Calculated properties

Calculations on BaNi2Ge (R-3m) with r²SCAN yield a size of the Ni NMR quadrupolar coupling C_Q of 15.3 MHz, a highest-frequency Ni NQR line of 7.64 MHz, a V_zz at the Ge nucleus of 11.5 ×10²¹ V/m², a η of the EFG at Ge of 0.00, a size of the Ge NMR quadrupolar coupling C_Q of 54.6 MHz and a highest-frequency Ge NQR line of 9.10 MHz. With r²SCAN, we obtain for Sr2GaNbO6 (I4/m) an average electron effective mass of 1.90 m_e. With rMS-RPBEl, we obtain for the (110) surface plane of HgSb₂ (I4₁/amd) (film thickness 6.2 Å) a vacuum work function of 4.27 eV. Calculations on TiVGe₂Si₂ (F222) with GGA-PBEsol (remark: without LO-TO splitting) yield a highest-frequency Γ mode without LO–TO splitting of 375 cm⁻¹. Calculations on the neutral point defect V_Mn in TiMn₂O₆ (P-31m) (calculated in a cell of 27 atoms) with r2SCAN+rVV10 (remark: not the ground state) yield a M_tot per cell of 11 Bohr magnetons and a maximum atom-resolved spin moment of 2.540 Bohr magnetons. Calculations on Y₂Sc₅Ni₂ (Cmce) with r²SCAN yield an enthalpy of formation of -0.15 eV/atom. With PBEsol+DMFT, we obtain for NiRhAl₄ (P4/mmm) a largest local d moment surviving at long times in the paramagnet of 0.038 Bohr magnetons, an instantaneous d-shell moment (maximum over sites) of 1.058 Bohr magnetons and a quasiparticle mass enhancement of 1.044. With r2SCAN+rVV10, we obtain for KScSe₄ (P4/nbm) a Se–Se nearest-neighbor distance of 2.40 Å, a nearest-neighbour Sc–Se distance of 2.84 Å and a nearest-neighbour K–Se distance of 3.36 Å. With r²SCAN, we obtain for Sr₃Zn₂Ge₄ (C2/m) an ω_p of 2.3 eV, a root-mean-square Fermi velocity of 0.51 ×10⁶ m/s, a density of states at the Fermi level for both spins of 0.19 per eV per atom, an electron-phonon coupling strength of 0.38, an electron-phonon coupling parameter for transport of 0.44 and a median phonon energy weighted by α_tr²F(ω)/ω of 9.9 meV. Calculations on the (110) surface plane of Rb₃Cu₂Cl₇ (Ccce) (terminated by Cl (out of RbCl₂) over RbCl (out of RbCl₂) and Cl) with r2SCAN+rVV10 yield a directionally averaged tensile surface stress of 0.2 N/m. With AM05, we obtain for Sr₂PdCu (R3m) an average DOS within approximately ±0.2 eV of the Fermi level of 0.665 states/eV per atom and a Fermi-surface average of v_F of 4.667 10⁵ m/s. With HSE, we obtain for Ca3Pd4Sb2 (C2/m) a computed band gap in the presence of spin-orbit coupling of 0.00 eV.